{"formula": "beta-As2Te3", "sg": "R-3m", "xc": "HSE06+D3", "remark": "doubtful: two programs disagree under rVV10", "unit cell volume (hexagonal axes, Z = 3) [Å³]": 410.7}
{"formula": "intermetallic Ti3W2Zn", "sg": "P4/mmm", "xc": "GGA-PBEsol", "unit cell volume (6 atoms) [Å³]": 92.74, "volume per atom [Å³]": 15.46}
{"formula": "GaSbO4", "sg": "F-43m", "xc": "GGA-PBEsol", "unit cell volume [Å³]": 598.9, "number of atoms in the cell": 24}
{"formula": "intermetallic LaPdCu2", "sg": "R3m", "xc": "BLYP", "unit cell volume (hexagonal axes, Z = 3) [Å³]": 251.2}
{"formula": "scandium lutetium aluminum oxide ScLuAl2O6", "sg": "P-3m1", "xc": "r²SCAN", "unit cell volume (10 atoms) [Å³]": 108.1}
{"formula": "Te4O4Se3S", "sg": "Cm", "xc": "r2SCAN+D3(BJ)", "unit cell volume [Å³]": 482.6, "number of formula units Z": 2, "volume per atom [Å³]": 20.11}
{"formula": "strontium zinc phosphide SrZn2P4", "sg": "I4/mmm", "xc": "GGA-PBEsol", "unit cell volume (Z = 2) [Å³]": 284.7}
{"formula": "lead niobium tin oxide Pb2NbSnO6", "sg": "Pmm2", "xc": "GGA-PBE", "unit cell volume [Å³]": 164.0, "number of atoms in the cell": 10}
{"formula": "Mg2CoIn3", "sg": "P63/mmc", "xc": "r²SCAN", "unit cell volume (Z = 2) [Å³]": 249.8, "volume per atom [Å³]": 20.82}
{"formula": "barium cobalt indium oxide Ba2CoInO5", "sg": "Imma", "xc": "r2SCAN+U", "unit cell volume [Å³]": 565.2, "number of atoms in the cell": 36, "volume per atom [Å³]": 15.70}
{"formula": "Tl3As5O9", "sg": "P31m", "xc": "SevenNet-l3i5 (machine-learned potential)", "unit cell volume (Z = 1) [Å³]": 384.1}
{"formula": "intermetallic NbAlRu", "sg": "Pmma", "xc": "r²SCAN", "unit cell volume (24 atoms) [Å³]": 371.7}
{"formula": "Hf2SiRuN4", "sg": "Pmmm", "xc": "GGA-PBE", "unit cell volume [Å³]": 85.42, "number of formula units Z": 1}
{"formula": "PbSnSe4O12", "sg": "P-1", "xc": "WC", "unit cell volume [Å³]": 286.8, "number of formula units Z": 1}
{"formula": "ThSbF", "sg": "P4/nmm", "xc": "r²SCAN", "unit cell volume [Å³]": 135.9, "number of atoms in the cell": 6, "volume per atom [Å³]": 22.65}
{"formula": "intermetallic TaCu2", "sg": "P6/mmm", "xc": "r²SCAN", "unit cell volume (3 atoms) [Å³]": 40.52}
{"formula": "manganese tin selenide Mn3Sn2Se2", "sg": "R-3m", "xc": "r²SCAN", "unit cell volume (hexagonal axes, 21 atoms) [Å³]": 432.2, "volume per atom [Å³]": 20.58}
{"formula": "intermetallic TaVWRu", "sg": "P4mm", "xc": "HSE", "unit cell volume (Z = 1) [Å³]": 60.09}
{"formula": "CdInN", "sg": "P4/nmm", "xc": "r2SCAN+rVV10", "unit cell volume (6 atoms) [Å³]": 103.0}
{"formula": "hafnium tin sulfide HfSn2S6", "sg": "C2/m", "xc": "rev-vdW-DF2", "unit cell volume (Z = 2) [Å³]": 414.4, "volume per atom [Å³]": 23.02}
{"formula": "Bi3O4I", "sg": "P4/mmm", "xc": "GGA-PBEsol", "unit cell volume (8 atoms) [Å³]": 150.4, "volume per atom [Å³]": 18.80}
{"formula": "intermetallic La2RhIn8", "sg": "P4/mmm", "xc": "GGA-PBEsol", "unit cell volume (Z = 1) [Å³]": 267.9}
{"formula": "lithium strontium aluminum fluoride LiSrAlF6", "sg": "P-31c", "xc": "revPBE", "unit cell volume (Z = 2) [Å³]": 248.9}
{"formula": "CoWO6C", "sg": "P2_1/c", "xc": "r2SCAN+U+rVV10", "unit cell volume [Å³]": 751.7, "number of formula units Z": 8, "volume per atom [Å³]": 10.44}